First-principles data

We ran DFT-r2SCAN on K2CdSnTe4 [I-42m] and found that its unit cell volume (Z = 2) is 562.7 Å³.

We ran DFT-r2SCAN on MgF2 [Imma] and found that its unit cell volume is 216.4 Å³ and its number of atoms in the cell is 12.